Computed values

We ran r²SCAN on Hf2TiNi2 in Immm and found that its unscreened Drude plasma energy is 3.74 eV, its smallest principal value of unscreened ħω_p is 2.74 eV, its lowest volume plasmon energy Ep is 15.60 eV, its quasi-static Q_LSPR (−ε1/ε2) at 633 nm is 0.26, its total solar absorptance of an opaque surface is 38 % and its fraction of daylight transmitted by a 10-nm-thick film is 23 %.

When CaYb2O4 in Pnma is calculated with r²SCAN, the E above hull is 40 meV/atom, the cohesive energy per atom is 5.86 eV/atom, the ρ is 8.08 g/cm³ and the E_form (SOC) is -3.393 eV/atom. Experimentally, it has a density of 7.97 g/cm³ (CaFe2O4 type, X-ray density, X-ray diffraction).